## Ru₂Ti₃Zr in P4/mmm, tetragonal
r2SCAN results
unscreened Drude plasma energy: 3.83 eV
smallest eigenvalue of the unscreened plasma frequency tensor: 3.07 eV
lowest plasmon energy: 10.10 eV
solar absorptance of an opaque sample: 41 %
light transmittance τv of a 10 nm layer: 16 %
width of the energy range where the principal components of Re ε differ in sign: 0.00 eV

## In₃MnHf₄ in P4/mmm, tetragonal
r2SCAN results
unscreened Drude plasma energy: 4.18 eV
smallest eigenvalue of the unscreened plasma frequency tensor: 2.57 eV
lowest plasmon energy: 14.30 eV
solar absorptance of an opaque sample: 45 %
light transmittance τv of a 10 nm layer: 27 %
width of the energy range where the principal components of Re ε differ in sign: 0.00 eV

## Ir₂NiZr in P4/mmm, tetragonal
r2SCAN results
unscreened Drude plasma energy: 5.35 eV
smallest eigenvalue of the unscreened plasma frequency tensor: 4.64 eV
lowest plasmon energy: 14.03 eV
solar absorptance of an opaque sample: 40 %
light transmittance τv of a 10 nm layer: 15 %
width of the energy range where the principal components of Re ε differ in sign: 0.00 eV

## InZnIrLa₂ in P2₁/m, monoclinic
r2SCAN results
unscreened Drude plasma energy: 2.83 eV
smallest eigenvalue of the unscreened plasma frequency tensor: 2.36 eV
lowest plasmon energy: 12.26 eV
plasmonic quality factor −ε1/ε2 at 633 nm: 0.01
solar absorptance of an opaque sample: 42 %
light transmittance τv of a 10 nm layer: 25 %

## Sn₃Pd₂Ca₂ in C2/m, monoclinic
r2SCAN results
unscreened Drude plasma energy: 4.46 eV
smallest eigenvalue of the unscreened plasma frequency tensor: 4.20 eV
lowest plasmon energy: 12.80 eV
plasmonic quality factor −ε1/ε2 at 633 nm: 0.22
solar absorptance of an opaque sample: 41 %
light transmittance τv of a 10 nm layer: 29 %

## Y₂LaSrSe₄ in P2/m, monoclinic
r²SCAN+rVV10 results
unscreened Drude plasma energy: 4.43 eV
smallest eigenvalue of the unscreened plasma frequency tensor: 4.27 eV
lowest plasmon energy: 2.36 eV
transparency window width above the plasmon energy: 0.00 eV
plasmonic quality factor −ε1/ε2 at 633 nm: 0.75
solar absorptance of an opaque sample: 44 %

## Au₄PdSc in C2/m, monoclinic
r2SCAN results
unscreened Drude plasma energy: 4.45 eV
smallest eigenvalue of the unscreened plasma frequency tensor: 4.28 eV
solar absorptance of an opaque sample: 42 %
light transmittance τv of a 10 nm layer: 26 %
width of the energy range where the principal components of Re ε differ in sign: 0.00 eV
average interband contribution to Im(ε) in the 800–2500 nm range: 36

## Rh2HfAl in P4/mmm
r2SCAN results
unscreened Drude plasma energy: 4.68 eV
smallest eigenvalue of the unscreened plasma frequency tensor: 2.33 eV
lowest plasmon energy: 16.99 eV
plasmonic quality factor −ε1/ε2 at 633 nm: 0.03
solar absorptance of an opaque sample: 48 %
light transmittance τv of a 10 nm layer: 37 %